Computed values

DFT (PBEsol) gives antifluorite potassium selenide (K2Se) a coefficient of linear expansion at 300 K averaged over the three principal axes of 27.44 ppm/°C, a macroscopic Grüneisen parameter at 300 K of 1.309, a heat capacity at constant pressure (300 K) of 75.60 J/(mol K) and an entropy at 298.15 K of 133.02 J/(mol K).